C₅H₄ClNO₂ in P2₁/c was studied in r2SCAN+rVV10, where its unit cell volume equals 559.0 Å³ and its number of atoms in the cell equals 52.
Within SevenNet-0 (machine-learned potential), HfGe3O8 in Cmmm is found to have a unit cell volume (Z = 2) of 252.3 Å³.
PtPd₂NiGe₄ in Pm was studied in PBE, where its unit cell volume equals 127.8 Å³ and its number of formula units Z equals 1.
TiNi₂Pt in Cmcm was studied in r²SCAN, where its unit cell volume (16 atoms) equals 202.7 Å³.
Within LDA, GaCI in P3̄m1 is found to have a unit cell volume (Z = 2) of 113.4 Å³.
Cs5GdS4 in P-42c was studied in PBE, where its unit cell volume equals 900.0 Å³, its number of atoms in the cell equals 20 and its volume per atom equals 45.00 Å³.
Within r2SCAN+rVV10, RbBrF₂ in R3̄m is found to have a unit cell volume (hexagonal axes, Z = 3) of 240.4 Å³.
Within MACE-MPA-0 (machine-learned potential), InAuO in Cmme is found to have a unit cell volume of 258.7 Å³ and a number of atoms in the cell of 12.
Mg₄In₂AsPN₈ in Pm was studied in PET-OMat-S (machine-learned potential), where its unit cell volume (16 atoms) equals 203.2 Å³ and its volume per atom equals 12.70 Å³.
Within PET-OMat-S (machine-learned potential), Nb₄ZnSnC₂ in P6̄m2 is found to have a unit cell volume of 123.6 Å³ and a number of atoms in the cell of 8.
Within r²SCAN, Cs₂ZrCl₄Br₂ in C2/m is found to have a unit cell volume (18 atoms) of 598.1 Å³.
Within r2SCAN+rVV10, Rb₄CuO₂I₂ in Ibam is found to have a unit cell volume (Z = 4) of 1148 Å³.
Within r²SCAN, Ni₃Ge in Pmmn is found to have a unit cell volume (Z = 2) of 88.24 Å³ and a volume per atom of 11.03 Å³.
Sr₄O₂(SO₄)S in P1̄ was studied in r²SCAN, where its unit cell volume equals 416.2 Å³, its number of atoms in the cell equals 24 and its volume per atom equals 17.34 Å³.
Within r2SCANh, perovskite BiInO₃ in Pna2₁ is found to have a unit cell volume (20 atoms) of 281.0 Å³.
GdRh6InB2 in Fm-3m was studied in r²SCAN, where its unit cell volume equals 572.4 Å³, its number of formula units Z equals 4 and its volume per atom equals 14.31 Å³.